formula, symmetry, theory, result
monoclinic In4N3P, "Cm, monoclinic", GFN1-xTB (tight binding), volume of the unit cell (32 atoms) 627.7 Å³
monoclinic Ag8Zn2Ga, "C2/m, monoclinic", r²SCAN, volume of the unit cell 365.0 Å³; number of atoms in the cell 22
hexagonal graphite (C), -, GFN1-xTB (tight binding), volume of the unit cell (4 atoms) 34.18 Å³
Ga8SbAs7, F-43m, r²SCAN, volume of the unit cell 1503 Å³; number of formula units Z 4; volume per atom 23.49 Å³
MgScAg2, Fm-3m, SevenNet-l3i5 (machine-learned potential), volume of the unit cell (Z = 4) 311.6 Å³
orthorhombic In4Ga3P3Se6, "F222, orthorhombic", r2SCAN+rVV10, volume of the unit cell 1632 Å³; number of atoms in the cell 64
hexagonal IrB, "P-6m2, hexagonal", optB88-vdW, volume of the unit cell (Z = 1) 22.17 Å³
tetragonal YLuAl2O6, "P4/mmm, tetragonal", HSE, volume of the unit cell 98.44 Å³; number of atoms in the cell 10
tetragonal CaHg16Be15Te32, "I-4, tetragonal", HSEsol, volume of the unit cell 3552 Å³; number of atoms in the cell 128; volume per atom 27.75 Å³
Tl2RbBiI6, Fm-3m, GGA-PBEsol, volume of the unit cell 2031 Å³; number of formula units Z 4
monoclinic In3BiSe, "P21/m, monoclinic", r2SCAN+rVV10, volume of the unit cell 299.6 Å³; number of atoms in the cell 10; volume per atom 29.96 Å³
L12 Pt3Ag, Pm-3m, GGA-PBE, volume of the unit cell 63.79 Å³; number of formula units Z 1